First-principles data

When L12 Pd<sub>3</sub>La in Pm-3m is calculated with revTPSS, the ΔH<sub>f</sub> is -0.75 eV/atom. When ZnCaO<sub>2</sub> in P-4m2 is calculated with DFT-LDA, the ΔH<sub>f</sub> is -2.36 eV/atom. When SnSrLi<sub>2</sub>Te<sub>2</sub>Se<sub>2</sub> in Fmm2 is calculated with PBEsol+SOC (remark: doubtful: it includes the strain energy of another functional's geometry), the ΔH<sub>f</sub> is -0.98 eV/atom. We ran DFT (PBE) on cesium tellurium iodide in Fm-3m and found that its ΔH<sub>f</sub> is -0.83 eV/atom. When Al<sub>3</sub>Ga<sub>2</sub>Sr<sub>2</sub> in C2/m is calculated with r2SCAN meta-GGA, the ΔH<sub>f</sub> is -0.33 eV/atom. When AlMnCr in I4mm is calculated with DFT-LDA, the ΔH<sub>f</sub> is -0.25 eV/atom. We ran r2SCAN meta-GGA on iron disilicide in Fm-3m and found that its ΔH<sub>f</sub> is -0.08 eV/atom. When FeSi2 (Cmce) is measured, the formation enthalpy is -81.6 kJ/mol (298 K). We ran LAK on ZnGdCsTe<sub>3</sub> in Cmcm and found that its ΔH<sub>f</sub> is -1.23 eV/atom. When CaLi<sub>2</sub>Rb<sub>2</sub>Br<sub>6</sub> in C2/m is calculated with r2SCAN+rVV10, the ΔH<sub>f</sub> is -1.93 eV/atom. When MgZrHg in P4/nmm is calculated with DFT (PBEsol), the ΔH<sub>f</sub> is -0.23 eV/atom. We ran r2SCAN meta-GGA on Ga2HfTaN5 in P63mc and found that its ΔH<sub>f</sub> is -1.00 eV/atom. When PtGeO in Pca2<sub>1</sub> is calculated with r2SCAN meta-GGA, the ΔH<sub>f</sub> is -0.93 eV/atom. When Ba3ZnSb2O9 in P63/mmc is calculated with HSEsol, the ΔH<sub>f</sub> is -2.24 eV/atom. When Al<sub>2</sub>MnCaO<sub>6</sub> in Cmcm is calculated with r2SCAN+U, the ΔH<sub>f</sub> is -2.97 eV/atom. We ran r2SCAN meta-GGA on Al<sub>4</sub>IrSrGe<sub>2</sub> in P4/mmm (no spin) and found that its ΔH<sub>f</sub> is -0.66 eV/atom. We ran SOGGA on Cr<sub>2</sub>WV in Fm-3m and found that its ΔH<sub>f</sub> is -0.06 eV/atom.